First-principles data

Q: What does r2SCAN give for La₂Pd₆BAs in R3̄m?
A: The energy above the ground-state hull is 48 meV per atom, the E_coh per atom is 4.95 eV/atom, the electronic density of states at the Fermi level N(E_F) is 0.30 per eV per atom, the band-structure Sommerfeld coefficient γ_band is 7.2 mJ/(mol K²) and the density ρ is 9.01 g/cm³.

Q: What does PBEsol+DMFT give for the Ta-Al-Co compound Ta₂Al₅Co in Cmmm (remark: not the ground state)?
A: The linear specific heat coefficient γ is 37.008 mJ/(mol K²).

Task: estimate the r2SCAN result for the Zr-Ru-Zn compound ZrRuZn₁₁ in C2/m.
Answer: energy above the ground-state hull 75 meV per atom, E_coh per atom 2.32 eV/atom, electronic density of states at the Fermi level N(E_F) 0.38 per eV per atom, band-structure Sommerfeld coefficient γ_band 11.4 mJ/(mol K²) and density ρ 7.92 g/cm³

Task: estimate the r2SCAN result for Mg3NiRu2Sn3 in P-62m.
Answer: energy above the ground-state hull 97 meV per atom, E_coh per atom 3.71 eV/atom, electronic density of states at the Fermi level N(E_F) 0.44 per eV per atom, band-structure Sommerfeld coefficient γ_band 9.36 mJ/(mol K²), density ρ 7.43 g/cm³ and energy of formation including the spin-orbit interaction -0.138 eV/atom

Q: What does r2SCAN give for the Zr-Fe-Rh compound Zr₈FeRh₃ in C222?
A: The energy above the ground-state hull is 37 meV per atom, the E_coh per atom is 5.97 eV/atom, the electronic density of states at the Fermi level N(E_F) is 1.17 per eV per atom, the band-structure Sommerfeld coefficient γ_band is 33.1 mJ/(mol K²) and the density ρ is 7.69 g/cm³.

Task: estimate the r2SCAN+rVV10 result for cubic CsAuCl₃.
Answer: energy above the ground-state hull 45 meV per atom, E_coh per atom 2.98 eV/atom, electronic density of states at the Fermi level N(E_F) 0.18 per eV per atom, band-structure Sommerfeld coefficient γ_band 2.15 mJ/(mol K²), density ρ 5.44 g/cm³ and energy of formation including the spin-orbit interaction -1.274 eV/atom

Q: What does r2SCAN give for ScB₂C₂ in Pbam?
A: The vib. entropy (50 K) is 0.5 J/(mol K), the vib. entropy (100 K) is 6.0 J/(mol K), the vib. entropy (200 K) is 25.5 J/(mol K), the vib. entropy (298 K) is 47.5 J/(mol K), the vib. entropy (600 K) is 106.0 J/(mol K) and the vib. entropy (1000 K) is 161.5 J/(mol K).

Task: estimate the PBEsol+DMFT result for Ni₃AgSb₂Bi in Cm (-1.5% uniaxial strain along [001]).
Answer: linear specific heat coefficient γ 8.449 mJ/(mol K²)

Q: What does r2SCAN give for VWFe2 in P4/mmm?
A: The energy above the ground-state hull is 198 meV per atom, the E_coh per atom is 5.40 eV/atom, the electronic density of states at the Fermi level N(E_F) is 0.79 per eV per atom, the band-structure Sommerfeld coefficient γ_band is 7.48 mJ/(mol K²), the density ρ is 10.95 g/cm³ and the energy of formation including the spin-orbit interaction is 0.096 eV/atom.

Task: estimate the r2SCAN result for the lanthanum iridium germanide La₂IrGe₃ in P6/mmm.
Answer: energy above the ground-state hull 0.0 meV per atom, E_coh per atom 5.37 eV/atom, electronic density of states at the Fermi level N(E_F) 0.45 per eV per atom, band-structure Sommerfeld coefficient γ_band 6.36 mJ/(mol K²), density ρ 8.29 g/cm³ and energy of formation including the spin-orbit interaction -0.933 eV/atom

Q: What does r2SCAN give for the potassium magnesium ruthenium hydride K₂MgRuH₆ in P3̄m1?
A: The molar heat capacity at constant volume at 50 K is 39 J/(mol K), the molar heat capacity at constant volume at 100 K is 72 J/(mol K), the molar heat capacity at constant volume at 200 K is 106 J/(mol K), the molar heat capacity at constant volume at 298 K is 135 J/(mol K), the molar heat capacity at constant volume at 600 K is 192 J/(mol K) and the molar heat capacity at constant volume at 1000 K is 223 J/(mol K).

Q: What does PBEsol+DMFT give for the Hf-Mo-Ru compound Hf₃MoRu₂ in P4/mmm?
A: The linear specific heat coefficient γ is 10.374 mJ/(mol K²).